Simulation summary

formula & symmetry & functional & result \\
\hline
Fr$_{2}$AgScBr$_{6}$ & Fm$\bar{3}$m & r2SCAN+rVV10 & field gradient Vzz (Fr) 0.00 ×10²¹ V/m²; field gradient Vzz (Ag) 0.00 ×10²¹ V/m²; field gradient Vzz (Sc) 0.00 ×10²¹ V/m²; field gradient Vzz (Br) 18.3 ×10²¹ V/m²; field gradient's asymmetry (Br) 0.00; quadrupole coupling size (Br) 136 MHz \\
TlCrP$_{2}$Se$_{7}$ & C2 & r2SCAN+rVV10 & field gradient Vzz (Tl) 9.96 ×10²¹ V/m²; field gradient's asymmetry (Tl) 0.78; field gradient Vzz (Cr) -0.79 ×10²¹ V/m²; field gradient's asymmetry (Cr) 0.28; quadrupole coupling size (Cr) 2.87 MHz; highest NQR line (Cr) 1.45 MHz \\
BiCuHfS$_{4}$ & Imma & r²SCAN & field gradient Vzz (Bi) 9.35 ×10²¹ V/m²; field gradient's asymmetry (Bi) 0.85; quadrupole coupling size (Bi) 95.4 MHz; highest NQR line (Bi) 14.9 MHz; field gradient Vzz (Cu) 1.19 ×10²¹ V/m²; field gradient's asymmetry (Cu) 0.35 \\
Sc5MgCu4 & P4/mmm & r²SCAN & field gradient Vzz (Mg) -0.58 ×10²¹ V/m²; field gradient's asymmetry (Mg) 0.00; quadrupole coupling size (Mg) 2.81 MHz; highest NQR line (Mg) 0.842 MHz \\
La2Rh & Cmcm & r²SCAN & field gradient Vzz (Rh) -10.9 ×10²¹ V/m²; field gradient's asymmetry (Rh) 0.52 \\
Ca$_{4}$CoSn$_{8}$ & Pmm2 & r²SCAN & field gradient Vzz (Co) -2.59 ×10²¹ V/m²; field gradient's asymmetry (Co) 0.36; quadrupole coupling size (Co) 26.3 MHz; highest NQR line (Co) 5.57 MHz \\
C$_{12}$H$_{13}$ClO$_{4}$ & P$\bar{1}$ & r2SCAN+rVV10 & field gradient Vzz (Cl) 33.8 ×10²¹ V/m²; field gradient's asymmetry (Cl) 0.11; quadrupole coupling size (Cl) 66.7 MHz; highest NQR line (Cl) 33.4 MHz \\
Ti$_{3}$GaO & Cmcm & r²SCAN & field gradient Vzz (Ga) 7.80 ×10²¹ V/m²; field gradient's asymmetry (Ga) 0.48; quadrupole coupling size (Ga) 32.3 MHz; highest NQR line (Ga) 16.7 MHz; field gradient Vzz (O) 1.33 ×10²¹ V/m²; field gradient's asymmetry (O) 0.89 \\
CaAu2GaSn & P4/nmm & r²SCAN & field gradient Vzz (Ca) 0.65 ×10²¹ V/m²; field gradient's asymmetry (Ca) 0.00; quadrupole coupling size (Ca) 0.644 MHz; highest NQR line (Ca) 0.138 MHz; field gradient Vzz (Ga) -2.51 ×10²¹ V/m²; field gradient's asymmetry (Ga) 0.00 \\
AuV$_{2}$O$_{6}$ & C2/c & r2SCAN+U & field gradient Vzz (V) -1.52 ×10²¹ V/m²; field gradient's asymmetry (V) 0.99; quadrupole coupling size (V) 1.91 MHz; highest NQR line (V) 0.365 MHz \\
Ca$_{3}$GaN$_{3}$ & P2$_{1}$/c & r²SCAN & field gradient Vzz (Ga) 5.78 ×10²¹ V/m²; field gradient's asymmetry (Ga) 0.50; quadrupole coupling size (Ga) 23.9 MHz; highest NQR line (Ga) 12.5 MHz \\
Sr2Rh2P & C2/c & r²SCAN & field gradient Vzz (Sr) 10.1 ×10²¹ V/m²; field gradient's asymmetry (Sr) 0.92; quadrupole coupling size (Sr) 74.8 MHz; highest NQR line (Sr) 11.6 MHz; field gradient Vzz (Rh) -11.3 ×10²¹ V/m²; field gradient's asymmetry (Rh) 0.81 \\
MnInBr$_{3}$ & Pnma & r2SCAN+U+rVV10 & field gradient Vzz (Mn) 0.99 ×10²¹ V/m²; field gradient's asymmetry (Mn) 0.88; quadrupole coupling size (Mn) 7.91 MHz; highest NQR line (Mn) 2.13 MHz; field gradient Vzz (In) -2.35 ×10²¹ V/m²; field gradient's asymmetry (In) 0.30 \\
GaAlSe$_{3}$ & Cmc2$_{1}$ & r2SCAN+rVV10 & field gradient Vzz (Ga) 3.31 ×10²¹ V/m²; field gradient's asymmetry (Ga) 0.80; quadrupole coupling size (Ga) 13.7 MHz; highest NQR line (Ga) 7.54 MHz; field gradient Vzz (Al) -0.50 ×10²¹ V/m²; field gradient's asymmetry (Al) 0.58 \\
SnVBr$_{4}$ & P2/m & r2SCAN+U+rVV10 & field gradient Vzz (Sn) -3.42 ×10²¹ V/m²; field gradient's asymmetry (Sn) 0.74; field gradient Vzz (V) 0.43 ×10²¹ V/m²; field gradient's asymmetry (V) 0.23; quadrupole coupling size (V) 0.537 MHz; highest NQR line (V) 0.114 MHz \\
Sr$_{3}$FeN$_{3}$ & P6$_{3}$/m & r²SCAN & field gradient Vzz (N) -0.97 ×10²¹ V/m²; field gradient's asymmetry (N) 0.92; quadrupole coupling size (N) 0.482 MHz; highest NQR line (N) 0.472 MHz \\
C$_{17}$H$_{11}$Br$_{2}$NO$_{2}$ & P$\bar{1}$ & r2SCAN+rVV10 & field gradient Vzz (N) -7.47 ×10²¹ V/m²; field gradient's asymmetry (N) 0.08; quadrupole coupling size (N) 3.69 MHz; highest NQR line (N) 2.85 MHz \\
alpha-quartz-type GaAsO$_{4}$ & - & r²SCAN & field gradient Vzz (Ga) -2.13 ×10²¹ V/m²; field gradient's asymmetry (Ga) 0.84; quadrupole coupling size (Ga) 8.83 MHz; highest NQR line (Ga) 4.91 MHz; field gradient Vzz (As) -1.08 ×10²¹ V/m²; field gradient's asymmetry (As) 0.70 \\
ScAg$_{3}$Au$_{12}$ & P4/mmm & r²SCAN & field gradient Vzz (Sc) 0.23 ×10²¹ V/m²; field gradient's asymmetry (Sc) 0.00; quadrupole coupling size (Sc) 1.21 MHz; highest NQR line (Sc) 0.259 MHz \\
MgMoNi$_{14}$ & P4/mmm & r²SCAN & field gradient Vzz (Mg) 0.05 ×10²¹ V/m²; field gradient's asymmetry (Mg) 0.00; quadrupole coupling size (Mg) 0.251 MHz; highest NQR line (Mg) 0.075 MHz; field gradient Vzz (Mo) -0.43 ×10²¹ V/m²; field gradient's asymmetry (Mo) 0.00 \\
BaNiF$_{6}$ & R$\bar{3}$m & r2SCAN+U & field gradient Vzz (Ba) 9.88 ×10²¹ V/m²; field gradient's asymmetry (Ba) 0.00; quadrupole coupling size (Ba) 56.4 MHz; highest NQR line (Ba) 28.2 MHz; field gradient Vzz (Ni) 0.183 ×10²¹ V/m²; field gradient's asymmetry (Ni) 0.00 \\
Fr$_{2}$SrNb$_{2}$O$_{7}$ & C2/m & r²SCAN & field gradient Vzz (Fr) 24.1 ×10²¹ V/m²; field gradient's asymmetry (Fr) 0.01; field gradient Vzz (Sr) 0.62 ×10²¹ V/m²; field gradient's asymmetry (Sr) 0.44; quadrupole coupling size (Sr) 4.59 MHz; highest NQR line (Sr) 0.754 MHz \\
NiPtAl$_{2}$ & P4/mmm & r²SCAN & field gradient Vzz (Ni) -0.02 ×10²¹ V/m²; field gradient Vzz (Al) -0.12 ×10²¹ V/m²; field gradient's asymmetry (Al) 0.00; quadrupole coupling size (Al) 0.426 MHz; highest NQR line (Al) 0.128 MHz \\
ScBe$_{13}$ & Fm$\bar{3}$c & r²SCAN & field gradient Vzz (Sc) 0.00 ×10²¹ V/m² \\